Within r²SCAN, ZnFe2Ti (P4/mmm, no. 123) is found to have a field gradient Vzz (Ti) of -1.51 ×10²¹ V/m², a field gradient's asymmetry (Ti) of 0.00, a quadrupole coupling size (Ti) of 9.02 MHz, a highest NQR line (Ti) of 1.93 MHz, a field gradient Vzz (Fe) of -3.18 ×10²¹ V/m² and a field gradient's asymmetry (Fe) of 0.02.

Within r²SCAN, YZn2Al (Cmcm) is found to have a field gradient Vzz (Y) of -2.90 ×10²¹ V/m², a field gradient's asymmetry (Y) of 0.77, a field gradient Vzz (Al) of -0.08 ×10²¹ V/m², a field gradient's asymmetry (Al) of 0.23, a quadrupole coupling size (Al) of 0.300 MHz and a highest NQR line (Al) of 0.089 MHz.

Within r²SCAN, Cu2Sr3Si3 (Cmcm, no. 63) is found to have a field gradient Vzz (Cu) of 7.47 ×10²¹ V/m², a field gradient's asymmetry (Cu) of 0.43, a quadrupole coupling size (Cu) of 39.7 MHz and a highest NQR line (Cu) of 20.5 MHz.

CaZr2H7 (I4mm) was studied in r²SCAN, where its field gradient Vzz (Ca) equals -1.55 ×10²¹ V/m², its field gradient's asymmetry (Ca) equals 0.00, its quadrupole coupling size (Ca) equals 1.52 MHz and its highest NQR line (Ca) equals 0.327 MHz.

GaZn2Te4 (I-42m, no. 121) was studied in r2SCAN+rVV10, where its field gradient Vzz (Zn) equals 0.10 ×10²¹ V/m², its field gradient's asymmetry (Zn) equals 0.00, its quadrupole coupling size (Zn) equals 0.299 MHz, its highest NQR line (Zn) equals 0.090 MHz, its field gradient Vzz (Ga) equals 0.50 ×10²¹ V/m² and its field gradient's asymmetry (Ga) equals 0.00.

Within r²SCAN, Na3Ti2O10P2F (Fmm2, no. 42) is found to have a field gradient Vzz (Ti) of -6.59 ×10²¹ V/m², a field gradient's asymmetry (Ti) of 0.06, a quadrupole coupling size (Ti) of 39.3 MHz, a highest NQR line (Ti) of 8.43 MHz, a field gradient Vzz (P) of 0.67 ×10²¹ V/m² and a field gradient's asymmetry (P) of 0.86.

Within r²SCAN, AgSrBa2 (P2_12_12_1, no. 19) is found to have a field gradient Vzz (Sr) of -3.18 ×10²¹ V/m², a field gradient's asymmetry (Sr) of 0.48, a quadrupole coupling size (Sr) of 23.4 MHz, a highest NQR line (Sr) of 3.83 MHz, a field gradient Vzz (Ag) of 3.71 ×10²¹ V/m² and a field gradient's asymmetry (Ag) of 0.99.

Within r²SCAN, In3PdSr4 (Pmm2, no. 25) is found to have a field gradient Vzz (Pd) of -8.69 ×10²¹ V/m², a field gradient's asymmetry (Pd) of 0.40, a quadrupole coupling size (Pd) of 139 MHz and a highest NQR line (Pd) of 40.4 MHz.

C13H10ClNO3S (P-1, no. 2) was studied in r2SCAN+rVV10, where its field gradient Vzz (N) equals -8.92 ×10²¹ V/m², its field gradient's asymmetry (N) equals 0.38, its quadrupole coupling size (N) equals 4.41 MHz, its highest NQR line (N) equals 3.72 MHz, its field gradient Vzz (S) equals 6.10 ×10²¹ V/m² and its field gradient's asymmetry (S) equals 0.24.

Within r2SCAN+rVV10, BaSrMgRh (R3m) is found to have a field gradient Vzz (Rh) of 2.39 ×10²¹ V/m² and a field gradient's asymmetry (Rh) of 0.00.

Within r²SCAN, Pt3Ge (I4/mcm, no. 140) is found to have a field gradient Vzz (Ge) of -6.89 ×10²¹ V/m², a field gradient's asymmetry (Ge) of 0.00, a quadrupole coupling size (Ge) of 32.6 MHz and a highest NQR line (Ge) of 5.44 MHz.

Within r²SCAN, PtCdSbO6 (P-31c, no. 163) is found to have a field gradient Vzz (O) of -10.6 ×10²¹ V/m², a field gradient's asymmetry (O) of 0.66, a quadrupole coupling size (O) of 6.57 MHz and a highest NQR line (O) of 1.84 MHz.